First-principles data

At the PBEsol level, CsZnP (P-6m2) shows a lowest optical phonon at the zone centre (negative if imaginary) of 68.87 cm⁻¹.
According to PBEsol, Ti4AuInC2 (P-6m2) has a lowest optical phonon at the zone centre (negative if imaginary) of 50.58 cm⁻¹, a resistivity from phonons at 300 K (in the basal plane) of 38.46 μΩ cm, a resistivity from phonons at 300 K (along c) of 145.4 μΩ cm, an electron-phonon coupling constant λ of 0.878 and an electrons' mean free path at 300 K of 4.527 nm.
According to HSE06, KGaSiSeS3 (P1) has a lowest optical phonon at the zone centre (negative if imaginary) of 53.23 cm⁻¹.
According to r2SCAN, LaCuO3 (R-3c) (under uniaxial strain of +2.4% in the [11-20] direction) has a lowest optical phonon at the zone centre (negative if imaginary) of 70.34 cm⁻¹.
At the r2SCAN level, Mo2AlC (P6_3/mmc) (in the unit cell of Ta2AlC) shows a lowest optical phonon at the zone centre (negative if imaginary) of 65.09 cm⁻¹.
At the PBEsol level, RbCO3 (R-3c) ((11-20) biaxial strain, ε = -3.6%) shows a lowest optical phonon at the zone centre (negative if imaginary) of 21.61 cm⁻¹.
According to vdW-DF-cx, TlCdFBr2 (P21/m) has a lowest optical phonon at the zone centre (negative if imaginary) of 35.11 cm⁻¹.
According to PET-OMat-S (machine-learned potential), V5Ru4Pt (P4/mmm) has a lowest optical phonon at the zone centre (negative if imaginary) of 55.91 cm⁻¹.